{"formula": "monoclinic Ca2Pt2Al3", "sg": "C2/m, #12", "xc": "r2SCAN", "elastic constant (C11) [GPa]": 103, "elastic constant (C12) [GPa]": 44.6, "elastic constant (C13) [GPa]": 37.7, "elastic constant (C22) [GPa]": 174, "elastic constant (C23) [GPa]": 75.1, "elastic constant (C33) [GPa]": 181}